First-principles data

Compound & Symmetry & Method & Result \\
\hline
C₁₁H₁₂ClO₄P & P1̄ & r2SCAN+rVV10 & m_e* along b 1.3 m0; m_e* (2° from [100]) 27 m0 \\
CsRb₂Ca₂F₇ & I4/mmm & r2SCAN & effective mass of conduction electrons within the a–b plane 0.54 m0; electron effective mass along c 0.80 m0 \\
GaCrO3 & C2/c & r2SCAN+U & effective electron mass at 9° to the a* axis 2.6 m0; m_e* along b 2.7 m0; effective mass m_n* for electrons 9° away from the c axis 6.6 m0 \\
CdPtF₆ & P3̄1c & r2SCAN & effective mass of conduction electrons within the a–b plane 2.4 m0; electron effective mass along c 1.3 m0 \\
LiAgCaBr₄ & Imma & r2SCAN+rVV10 & m_e* along b 0.30 m0; electron effective mass along c 0.37 m0; effective electron mass in the a direction 0.41 m0 \\
CaV4O8 & Cm & r2SCAN+U & m_e* along b 2.6 m0; effective electron mass in the a direction 3.4 m0 \\
AgC2N5 & P21/c & r2SCAN & m_e* along b 7.7 m0; m_e* (4° from [100]) 8.9 m0; m_e* at 4° from the ab-plane normal 15 m0 \\
nitronium nitrate (dinitrogen pentoxide) & - & r2SCAN+rVV10 & effective mass of conduction electrons within the a–b plane 8.8 m0; electron effective mass along c 6.1 m0 \\
MnHfTaO₆ & P4₂nm & r2SCAN+U & effective mass of conduction electrons within the a–b plane 29 m0; electron effective mass along c 43 m0 \\
SrCa₂F₆ & I4/mmm & r2SCAN & effective mass of conduction electrons within the a–b plane 0.59 m0; electron effective mass along c 0.66 m0 \\
K2WF7 & C2/c & r2SCAN+U & effective mass m_n* for electrons 9° away from the c axis 13 m0; effective electron mass at 9° to the a* axis 17 m0; m_e* along b 44 m0 \\
SrAl4Te7 & Pmn21 & r2SCAN+rVV10 & effective electron mass in the a direction 0.20 m0; electron effective mass along c 1.0 m0; m_e* along b 2.2 m0 \\